When the (100) face of NaCa3Gd4Ti3Ta4NbO28 [P2/m] is calculated with r2SCAN, the surface energy is 1.28 J/m2. When the (0001) face of gamma-pentaniobium trisilicide is calculated with r2SCAN, the surface energy is 2.03 J/m2. We ran r2SCAN on the (110) surface of Li2MgH4 [Cmmm] and found that its surface energy is 0.23 J/m2. When the (10-1) face of Ti2VO5 (titanium vanadium oxide) [C2/c] is calculated with r2SCAN, the surface energy is 1.31 J/m2. We ran r2SCAN on the (20-25) face of Mo3N2 (molybdenum nitride) [P63/mmc] and found that its surface energy is 2.85 J/m2. When the (110) face of antifluorite rubidium sulfide (terminated by Rb2S over Rb2S) is calculated with r2SCAN+rVV10, the surface energy is 0.32 J/m2. When the (012) face of Bi7RhBr8 (bismuth rhodium bromide) [P21/c] is calculated with r2SCAN+rVV10, the surface energy is 0.16 J/m2. When the (110) surface of Ti4MoTe4 [I4/m] is calculated with r2SCAN, the surface energy is 0.31 J/m2.